{"formula": "Pd3AgCoIn", "sg": "P3m1", "xc": "DFT-PBE", "remark": "another spin order may be lower", "total magnetic moment per formula unit [μB]": 2.17}